| crystal | symmetry | theory | remark | result |
|---|---|---|---|---|
| hexagonal Co4GePt | P-6m2, hexagonal | r2SCAN meta-GGA | another spin order may be lower | total magnetic moment 7.05 μB per formula unit |
| monoclinic AlEuP2Zn | P2_1/m, monoclinic | DFT (PBEsol) | another spin order may be lower | net moment 6.99 μB/formula unit |
| HgMoO4 | C2/c | r2SCAN+U | - | magnetic moment 0.00 μB per formula unit |
| Cs2TlCrF6 | Fm-3m | MS-B86bl | other calculations of this phase find no net moment | net moment per formula unit 3.0 μB |
| monoclinic Co4Mo | C2/m, monoclinic | r2SCAN+rVV10 | another spin order may be lower | net magnetic moment 5.55 μB/formula unit |
| monoclinic Ba2FeO4 | P2_1/c, monoclinic | r2SCAN meta-GGA | - | total spin moment per formula unit 0.00 μB |
| Zr6CuSn | Fm-3m | r2SCAN meta-GGA | - | net moment per formula unit 0.00 μB |
| cubic F6KNaSi | F-43m, cubic | r2SCAN meta-GGA | - | total spin moment per formula unit 0.00 μB |
| monoclinic AgInTe3Zn | Cm, monoclinic | r2SCAN+rVV10 | - | total magnetic moment per formula unit 0.00 μB |
| tetragonal CoMn4PdV6 | I4/mmm, tetragonal | PBEsol+SOC | another spin order may be lower | total magnetization per formula unit 1.07 μB |
| Y2CoNi3Si4 | P-4m2 | optPBE-vdW | other calculations of this phase find no net moment | total magnetic moment per formula unit 0.52 μB |
| monoclinic CuMnO2 | C2/m, monoclinic | r2SCAN+U | - | net magnetic moment 0.00 μB per formula unit |